Calculated properties

Rh3Ca2Sb in R-3m, No. 166 by r2SCAN → L* value 82, CIE a* 1, b* 8, CIELAB chroma C* 8
TiF in P3m1, No. 156 by r2SCAN+U+rVV10 → L* value 63, CIE a* 12, b* -2, CIELAB chroma C* 12